{"formula": "NdCuS2", "sg": "P21/c", "case": "Zr on Nd's site", "xc": "r²SCAN with HSE06 band edges", "remark": "further charges may be stable", "number of unpaired spins in the +1 charge state (4f electrons not counted)": 0.00, "number of unpaired spins in the 0 charge state (4f electrons not counted)": 1}
{"formula": "Sr5Se7", "sg": "P-1, no. 2", "xc": "HSE06 hybrid DFT", "optical dielectric constant": 4.99, "refractive index n": 2.23, "linear birefringence": 0.395, "reflectivity below the band gap": 0.146, "optical polarizability [Å³ per formula unit]": 51.4}
{"formula": "melt-quenched amorphous As32Ge18Se50", "xc": "a learned potential", "density [g cm⁻³]": 4.233, "atomic number density ρ_0 [atoms/nm³]": 33.307, "average coordination number": 2.696}
{"formula": "MnCu4Hg5", "sg": "P4/mmm, no. 123", "case": "biaxial ε_∥ = +2.4%, (001) plane", "xc": "PBEsol+DMFT", "largest paramagnetic-state d-shell local moment at long times [μ_B]": 3.667, "highest instantaneous on-site magnetic moment of the d electrons [μ_B]": 3.755}